Computed values

formula  symmetry  system  theory  remark  mean electronic dielectric constant ε_∞  n_∞ (orientational average)
PbSnAu2Ag2O4  C2  (001) in-plane biaxial strain of +1%, no out-of-plane cell relaxation  DFT (PBEsol)  doubtful  9.404  3.067